Simulation summary

r²SCAN+U gives AcCrO₄ (No. 141) an effective electron mass in the c direction of 1.1 m0.
LDA gives MnFe₃ (No. 166) (+2.4% [0001] uniaxial strain) a mean density of states in a window of roughly ±0.2 eV centred on EF of 1.317 states/eV per atom, an average Fermi velocity of 2.582 10⁵ m/s, a spin polarization P close to the Fermi level of 46.64 % and a largest local magnetic moment (spin contribution) of 1.965 μB.
r2SCAN predicts that Al2GeO5 (Cmcm) has a mean vibrational wavenumber of the Al sublattice of 424 cm-1, a mean vibrational wavenumber of the Ge sublattice of 290 cm-1 and a mean vibrational wavenumber of the O sublattice of 517 cm-1.
r²SCAN+U+rVV10 gives CrOCl (No. 59) (absolute temperature 300 K) a κ-weighted median phonon group velocity for transport along the most conductive direction of 3.6 km/s and a median phonon lifetime (heat-carrying modes, κ_max direction) of 15 ps.
r2SCAN predicts that Ce₂PdGa₁₀ (No. 139) has an average QTAIM atomic volume of Ce of 22.5 Å3, an average QTAIM atomic volume of Pd of 19.7 Å3 and an average QTAIM atomic volume of Ga of 18.6 Å3.
r2SCAN gives Mg₃Rh₂Pd (No. 123) a maximum ρλ over the transport axes of 14.4 ×10⁻¹⁶ Ω m².
HSE06 predicts that C17H12BrF5N2 (P1) has a calculated minimum vertical gap between the valence and conduction bands of 4.59 eV, a calculated Eg (with SOC) of 4.43 eV and a calculated smallest direct gap including spin–orbit coupling (SOC) of 4.47 eV.
r2SCAN predicts that CaSc₃Al₈ (No. 160) has a 3d-projected local density of states at the Fermi level per eV per calcium atom of 0.57, a 3d-projected local density of states at the Fermi level per eV per scandium atom of 1.30 and a 3p-projected local density of states at the Fermi level per eV per aluminum atom of 0.31.
r²SCAN and r²SCAN+rVV10 predicts that DyAl₃Cl₁₂ (No. 151) (remark: signs depend on the cell's orientation) has an ionic contribution to the electro-optic coefficient r41 of 0.27 pm/V and an ionic contribution to the electro-optic coefficient r22 of 0.08 pm/V.
PBEsol predicts that RbLiGeF₆ (No. 149) has a softest optical mode frequency at q = 0 (negative if unstable) of 64.43 cm-1, an average high-frequency dielectric constant of 1.938, a polarization-averaged long-wavelength refractive index of 1.392 and a refractive index difference ne − no of -0.005.
r²SCAN+rVV10 gives In₄SnTe₃ (No. 140) an electronic density of states N(EF) with SO coupling of 0.07 per eV per atom.
r2SCAN gives CaYCuTeS₂ (No. 63) an EFG tensor eigenvalue Vzz for Cu of 2.75 ×10²¹ V/m², a Cu-site field-gradient asymmetry parameter of 0.32, a Cu NQCC (absolute value) of 14.6 MHz, a highest pure quadrupole resonance frequency of copper of 7.44 MHz, an EFG tensor eigenvalue Vzz for Te of 9.77 ×10²¹ V/m² and a Te-site field-gradient asymmetry parameter of 0.70.
r2SCAN predicts that Ca2In5Sn (Pbam) has a real relative permittivity (n² − k²) at 633 nm of -26 and an imaginary permittivity ε″ at 633 nm of 16.
BLYP predicts that Pb₄Zn₄Se₇Te (No. 156) has an average volume per atom of 33.0 Å³/atom.
r2SCAN gives Li4CuO3 (Cc) a conduction-band effective mass of 49.00 m0.
r2SCAN gives an yttrium-on-aluminum substitution next to a carbon-on-nitrogen substitution (YAl–CN) in AlN (remark: C_N–Y_Al(+4) may not be converged; C_N(+4) may not be converged) a complex binding energy (C_N[+4] + Y_Al[0] -> (C_N-Y_Al)[+4], positive means attraction) of 1.40 eV.
r2SCAN gives CdSiN2 (I-42d) a frequency of the strongest Raman-active phonon of 587 cm-1, an area % of the strongest Raman peak of 62, a Raman efficiency of the strongest peak of 77 ×10⁻⁹ per cm per sr, a Raman scattering efficiency integrated over the whole spectrum of 120 ×10⁻⁹ per cm per sr and an average electronic dielectric constant of 5.35.
r2SCAN predicts that Cs₂CdV₂O₆Cl₂ (No. 8) has an index of refraction (polarization at polar angle 4° from z, azimuth 180° from x) of 1.729, a nb of 1.808 and an index of refraction (polarization at polar angle 86° from z, azimuth 0° from x) of 1.817.
r2SCAN gives PdTeSe₂ (No. 13) a Pd 4d orbital occupancy per atom of 8.8, an occupied Pd 4d band center relative to the Fermi level of -3.78 eV, a Te 5s orbital occupancy per atom of 1.9, an occupied Te 5s band center relative to the Fermi level of -11.07 eV, a Te 5p orbital occupancy per atom of 3.9 and an occupied Te 5p band center relative to the Fermi level of -2.69 eV.
r²SCAN+rVV10 gives C₈H₈N₂O₂ (No. 2) an average C Bader charge of 0.07 e, an average H Bader charge of 0.07 e, an average O Bader charge of -0.53 e and an average N Bader charge of -0.04 e.
r²SCAN+rVV10 predicts that LaY3Se4 (P63/mmc) has a real relative permittivity (n² − k²) at 633 nm of -4.7 and an imaginary permittivity ε″ at 633 nm of 2.8.
r²SCAN+rVV10 predicts that GeSbTe₃ (No. 160) (-0.8% [11̄00] uniaxial strain) (remark: without LO-TO splitting) has a highest optical phonon frequency at Γ of 194 cm-1.
r²SCAN+rVV10 predicts that CuGaI₃Br (No. 1) has a phonon free energy Fph(50 K) of 18 meV atom⁻¹, a phonon free energy Fph(100 K) of 9 meV atom⁻¹, a phonon free energy Fph(200 K) of -23 meV atom⁻¹, a phonon free energy Fph(298 K) of -67 meV atom⁻¹, a phonon free energy Fph(600 K) of -244 meV atom⁻¹ and a phonon free energy Fph(1000 K) of -540 meV atom⁻¹.
HSE06 + spin-orbit coupling gives valence-band holes in Sb₂S₃ (No. 14) a (S²σ/τ)_max at T = 300 K of 13 ×10¹⁰ W/(m K² s) and a (S²σ/τ)_max at T = 900 K of 30 ×10¹⁰ W/(m K² s).
r2SCAN predicts that Ca₃ScNi₈ (No. 160) has a maximum ρλ over the transport axes of 13.6 ×10⁻¹⁶ Ω m² and a spin polarization P of the electric current of 4 %.
PBEsol+SOC gives TiCo (No. 221) (-2.4% [111] uniaxial strain) a mean density of states in a window of roughly ±0.2 eV centred on EF of 1.182 states/eV per atom and a largest orbital moment magnitude on any atom of 0.025 μB.
HSE06 gives a magnesium-on-neodymium substitution (MgNd) in LiTlNd₂Mo₄O₁₆ (No. 15) (remark: further charges may be stable; 4f levels left out) a (0/-1) charge transition level above the VBM of 0.62 eV and a (0/-1) charge transition level below the CBM of 3.19 eV.
r2SCAN gives ZrPd2Ag (Pmmn) a shear elastic modulus of 53.4 GPa, a Young modulus of 144 GPa, a Poisson's ratio of 0.35, a crystallographic density Dx of 10.2 g/cm^3, an inverse volume compressibility of 160 GPa and a universal anisotropy of 0.49.
r²SCAN+rVV10 gives Pb₂Fe₂OS₂F₂ (No. 139) (-3% biaxial strain parallel to (001), zero out-of-plane strain) a magnetization M of 0.89 Bohr magnetons per atom.
r2SCAN predicts that pararammelsbergite (NiAs₂) has a density of states at the Fermi energy of 0.14 per eV per atom.
HSE06 + spin-orbit coupling predicts that SiGe (Ge fraction 0.25)/Si, strained to Si (110) has a CBO (second layer relative to the first layer) of -0.0602 eV, a VBO (first layer relative to the second layer) of 0.276 eV, a calculated band gap Eg of the first layer of 0.907 eV and a calculated band gap Eg of the second layer of 1.12 eV. When the interface of Si with Si0.75Ge0.25 is measured, the conduction band offset is 0 eV (in size, film, strained, on unstrained Si (y = 0), error 60 meV, in situ x-ray photoemission). When the interface of Si0.75Ge0.25 with Si is measured, the valence band offset is 0.13 eV (Si0.75Ge0.25's edge is the higher).
r2SCAN gives SrCa₃Pt₈ (No. 160) a plasma energy of 4.42 eV, an rms Fermi velocity ⟨v_F²⟩^(1/2) of 4.66 ×10⁵ m/s, a ρ0λ product of 12.9 ×10⁻¹⁶ Ω m², a plasma frequency along the direction where it is lowest of 4.37 eV, an ωp,max of 4.51 eV and a resistivity × MFP along the best axis of 12.6 ×10⁻¹⁶ Ω m².